DFT results

DFT (r2SCAN) predicts that PmSm₄N₅ [I4] has an electron density of states mass of 0.23 m_e, an effective density of conduction states at 300 K of 2.8e+18 per cm³, a distance to the next conduction band of 1.31 eV, a hole mass of 0.50 m_e, a hole density of states mass of 1.2 m_e and an effective density of valence states at 300 K of 3.4e+19 per cm³.

DFT (r2SCAN) predicts that LiY₂AgS₄ [P2/m] has an electron density of states mass of 1.1 m_e, an effective density of conduction states at 300 K of 2.9e+19 per cm³, a distance to the next conduction band of 0.05 eV, a hole mass of 0.65 m_e, a hole density of states mass of 0.87 m_e and an effective density of valence states at 300 K of 2.1e+19 per cm³.

r2SCAN+rVV10 predicts that C₄H₁₂N₁₈O₄Zn [P2₁/c] has an electron density of states mass of 9.1 m_e, an effective density of conduction states at 300 K of 6.8e+20 per cm³, a distance to the next conduction band of 0.00 eV, a hole mass of 8.0 m_e, a hole density of states mass of 9.7 m_e and an effective density of valence states at 300 K of 7.6e+20 per cm³.

r2SCAN+rVV10 gives RaAl2Se4 [I422] an electron density of states mass of 0.30 m_e, an effective density of conduction states at 300 K of 4.1e+18 per cm³, a distance to the next conduction band of 0.56 eV, a hole mass of 1.6 m_e, a hole density of states mass of 2.7 m_e and an effective density of valence states at 300 K of 1.1e+20 per cm³.

DFT (r2SCAN) predicts that ordered Rb₀.₅K₀.₅N₃ [I422] has an electron density of states mass of 1.3 m_e, an effective density of conduction states at 300 K of 3.7e+19 per cm³, a distance to the next conduction band of 0.14 eV, a hole mass of 2.2 m_e, a hole density of states mass of 2.8 m_e and an effective density of valence states at 300 K of 1.2e+20 per cm³.

r2SCAN+U gives BaLa₅Cr₅TiO₁₈ [P3] an electron density of states mass of 7.2 m_e, an effective density of conduction states at 300 K of 4.9e+20 per cm³, a distance to the next conduction band of its spin of 0.00 eV, a distance to the conduction bottom of the other spin of 0.13 eV, a hole mass of 10 m_e and a hole density of states mass of 8.5 m_e.

r2SCAN+rVV10 predicts that BaAg₂Se₂ [P3̄m1] has an electron density of states mass of 0.16 m_e, an effective density of conduction states at 300 K of 1.5e+18 per cm³, a distance to the next conduction band of 1.40 eV, a hole mass of 0.64 m_e, a hole density of states mass of 1.2 m_e and an effective density of valence states at 300 K of 3.3e+19 per cm³.

r2SCAN+rVV10 predicts that CsNdS2 [P63/mmc] has an electron density of states mass of 1.2 m_e, an effective density of conduction states at 300 K of 3.5e+19 per cm³, a distance to the next conduction band of 0.26 eV, a hole mass of 1.5 m_e, a hole density of states mass of 4.1 m_e and an effective density of valence states at 300 K of 2.1e+20 per cm³.

r2SCAN+rVV10 predicts that CsGdS₄ [P4/nbm] has an electron density of states mass of 2.7 m_e, an effective density of conduction states at 300 K of 1.1e+20 per cm³, a distance to the next conduction band of its spin of 0.23 eV, a hole mass of 0.57 m_e, a hole density of states mass of 1.4 m_e and an effective density of valence states at 300 K of 4e+19 per cm³.

DFT (r2SCAN) gives Bi₄V₂O₁₁ [C2] an electron density of states mass of 5.3 m_e, an effective density of conduction states at 300 K of 3.1e+20 per cm³, a distance to the next conduction band of 0.51 eV, a hole mass of 4.8 m_e, a hole density of states mass of 7.2 m_e and an effective density of valence states at 300 K of 4.9e+20 per cm³.

r2SCAN+U predicts that NiAsO₃ [P1] has an electron density of states mass of 6.2 m_e, an effective density of conduction states at 300 K of 3.9e+20 per cm³, a distance to the next conduction band of its spin of 0.14 eV, a hole mass of 2.2 m_e, a hole density of states mass of 2.8 m_e and an effective density of valence states at 300 K of 1.2e+20 per cm³.

DFT (r2SCAN) predicts that Sr₆Ta₂O₁₁ [P1] has an electron density of states mass of 0.68 m_e, an effective density of conduction states at 300 K of 1.4e+19 per cm³, a distance to the next conduction band of 0.19 eV, a hole mass of 8.0 m_e, a hole density of states mass of 9.6 m_e and an effective density of valence states at 300 K of 7.5e+20 per cm³.

DFT (r2SCAN) gives Sr2ZnUS5 [Cmc21] an electron density of states mass of 9.0 m_e, an effective density of conduction states at 300 K of 6.8e+20 per cm³, a distance to the next conduction band of its spin of 0.00 eV, a hole mass of 1.7 m_e, a hole density of states mass of 2.4 m_e and an effective density of valence states at 300 K of 9.5e+19 per cm³.

r2SCAN+U gives Sr₂NiTeO₆ [Fm3̄m] an electron density of states mass of 0.33 m_e, an effective density of conduction states at 300 K of 4.7e+18 per cm³, a distance to the next conduction band of its spin of 0.80 eV, a hole mass of 1.1 m_e, a hole density of states mass of 2.4 m_e and an effective density of valence states at 300 K of 9.5e+19 per cm³.

r2SCAN+rVV10 gives C₁₃H₁₃ClN₂O₃ [P2₁] an electron density of states mass of 6.6 m_e, an effective density of conduction states at 300 K of 4.3e+20 per cm³, a distance to the next conduction band of 0.00 eV, a hole mass of 5.7 m_e, a hole density of states mass of 4.8 m_e and an effective density of valence states at 300 K of 2.6e+20 per cm³.

DFT (r2SCAN) gives KLiWO₄·H₂O [Pbca] an electron density of states mass of 9.5 m_e, an effective density of conduction states at 300 K of 7.3e+20 per cm³, a distance to the next conduction band of 0.00 eV, a hole mass of 12 m_e, a hole density of states mass of 10 m_e and an effective density of valence states at 300 K of 8.2e+20 per cm³.

DFT (r2SCAN) gives Tb₄Si₃S₁₂ [P2₁/c] an electron density of states mass of 2.2 m_e, an effective density of conduction states at 300 K of 8.3e+19 per cm³, a distance to the next conduction band of 0.00 eV, a hole mass of 3.3 m_e, a hole density of states mass of 4.3 m_e and an effective density of valence states at 300 K of 2.2e+20 per cm³.

r2SCAN+rVV10 predicts that C₁₆H₂₃N₃O₅ [P1] has an electron density of states mass of 5.9 m_e, an effective density of conduction states at 300 K of 3.6e+20 per cm³, a distance to the next conduction band of 0.89 eV, a hole mass of 11 m_e, a hole density of states mass of 8.8 m_e and an effective density of valence states at 300 K of 6.5e+20 per cm³.

DFT (r2SCAN) gives Na₂AgInF₆ [R3] an electron density of states mass of 0.54 m_e, an effective density of conduction states at 300 K of 1e+19 per cm³, a distance to the next conduction band of 4.17 eV, a hole mass of 20 m_e, a hole density of states mass of 34 m_e and an effective density of valence states at 300 K of 5.1e+21 per cm³.

r2SCAN+rVV10 predicts that TlFeSe2 [C2/m] has an electron density of states mass of 4.1 m_e, an effective density of conduction states at 300 K of 2.1e+20 per cm³, a distance to the next conduction band of its spin of 0.00 eV, a hole mass of 1.2 m_e, a hole density of states mass of 2.2 m_e and an effective density of valence states at 300 K of 8.1e+19 per cm³.

r2SCAN+rVV10 gives C₁₀H₈Cl₄N₂Zn [P1̄] an electron density of states mass of 7.1 m_e, an effective density of conduction states at 300 K of 4.7e+20 per cm³, a distance to the next conduction band of 0.16 eV, a hole mass of 7.5 m_e, a hole density of states mass of 6.5 m_e and an effective density of valence states at 300 K of 4.2e+20 per cm³.

r2SCAN+U gives CeMnPuO₆ [P4₂nm] an electron density of states mass of 22 m_e, an effective density of conduction states at 300 K of 2.6e+21 per cm³, a distance to the next conduction band of its spin of 0.00 eV, a distance to the conduction bottom of the other spin of 0.51 eV, a hole mass of 2.1 m_e and a hole density of states mass of 1.3 m_e.

r2SCAN+rVV10 gives Na₂CeAcTe₄ [P2/m] an electron density of states mass of 15 m_e, an effective density of conduction states at 300 K of 1.5e+21 per cm³, a distance to the next conduction band of its spin of 0.00 eV, a hole density of states mass of 26 m_e, an effective density of valence states at 300 K of 3.3e+21 per cm³ and a distance to the next valence band of its spin of 0.71 eV.

r2SCAN+rVV10 gives Hg₃ZrO₂F₆ [P3̄m1] an electron density of states mass of 0.70 m_e, an effective density of conduction states at 300 K of 1.5e+19 per cm³, a distance to the next conduction band of 3.12 eV, a hole mass of 2.5 m_e, a hole density of states mass of 2.8 m_e and an effective density of valence states at 300 K of 1.2e+20 per cm³.